Calculated properties

Q: What does r²SCAN+rVV10 give for GaSnO2 [Pna21]?
A: The volume of the unit cell is 492.5 Å³ and the number of formula units Z is 8.